First-principles data

compound & symmetry & method & result \\
\hline
hexagonal diamond Sn & - & vdW-DF-cx & cell volume (4 atoms) 143.3 Å³ \\
LuWF6 & No. 225 & PBEsol & cell volume (Z = 4) 573.0 Å³; volume per atom 17.90 Å³ \\
rock-salt BaSe & No. 225 & HSE06 & unit cell volume 292.3 Å³; number of formula units Z 4 \\
Zr6Ga2P & P-62m & PBEsol & volume of the unit cell (Z = 1) 174.8 Å³ \\
BaMnCuP2 & No. 67 & r2SCAN & unit cell volume (20 atoms) 399.8 Å³; volume per atom 19.99 Å³ \\
MnRh2TeO8 & No. 10 & r2SCAN+U & volume of the conventional unit cell (Z = 1) 127.7 Å³ \\
Ta2AlCN2 & No. 6 & MACE-MPA-0 (machine-learned potential) & unit cell volume (Z = 1) 67.41 Å³; volume per atom 11.24 Å³ \\
Li2Co3VO8 & No. 166 & PET-MAD-S 1.6 (machine-learned potential) & unit cell volume (hexagonal axes) 382.2 Å³; number of atoms in the cell 42 \\
Ta2WIr & No. 225 & r2SCAN & unit-cell volume (Z = 4) 262.0 Å³; volume per atom 16.38 Å³ \\
ThTaN3 & Pnma & HSE06 & cell volume (Z = 4) 259.4 Å³ \\
C7H2Cl3N & P21/c & r2SCAN+rVV10 & volume of the conventional unit cell 774.3 Å³; number of atoms in the cell 52; volume per atom 14.89 Å³ \\
TaO(AsO4) & No. 85 & r2SCAN & cell volume V 173.5 Å³; number of atoms in the cell 14 \\